Computed values

Calculations on MgZn2Se2Te in P3m1, #156 with r²SCAN0 yield a theoretical band gap of 2.33 eV.
With r2SCAN, we obtain for V4C in I41/amd a ⟨ε2^inter⟩ (800–2500 nm) of 46.